{"compound": "La2SbO2", "space_group": "I4/mmm", "system": "(100) surface", "method": "r2SCAN+rVV10", "vacuum work function [eV]": 2.35}
{"compound": "(010) WTi surface", "space_group": "Cmmm", "system": "4.5 Å film", "method": "PBEsol", "vacuum work function [eV]": 4.75}
{"compound": "(311) full-Heusler TiRu2Si surface", "method": "r2SCAN", "vacuum work function [eV]": 3.60}
{"compound": "(0001) hcp lithium metal surface", "system": "5.1 Å film", "experimental value": "Li (phase not stated): work function 2.9 eV (polycrystal, not well substantiated, field emission)", "method": "PBE", "vacuum work function [eV]": 3.37}
{"compound": "(100) InAg surface", "space_group": "C2/m", "system": "4.9 Å film", "method": "PBE", "vacuum work function [eV]": 4.07}
{"compound": "Hf2Ta3", "space_group": "C2/m", "system": "(100) surface, 13.8 Å film", "method": "LDA", "vacuum work function [eV]": 3.61}
{"compound": "ReVSi4", "system": "(100)-oriented film, about 8 Å thick ({001} on the underlying tetragonal axes)", "method": "PBE", "vacuum work function [eV]": 4.47}
{"compound": "HfWO4", "space_group": "Pmmm", "system": "(010) surface, 17.1 Å film", "method": "PBE", "vacuum work function [eV]": 3.30}
{"compound": "(111) fluorite-type nickel disilicide surface", "system": "9.3 Å film", "experimental value": "NiSi2 (Fm-3m): work function 5.03 eV", "method": "LDA", "vacuum work function [eV]": 4.70}
{"compound": "(111) Tc3ScC surface", "space_group": "Pm-3m", "method": "PBEsol", "vacuum work function [eV]": 4.76}
{"compound": "W3Se5S", "system": "substitutional Sb on the Se site (SbSe) (site 2 of 3) in a sheet, 1 in 20", "method": "SCAN", "remark": "doubtful", "vacuum work function [eV]": 5.15}
{"compound": "VRuSi", "space_group": "F-43m", "system": "(110) surface, 6.0 Å film", "method": "PBEsol", "vacuum work function [eV]": 4.30}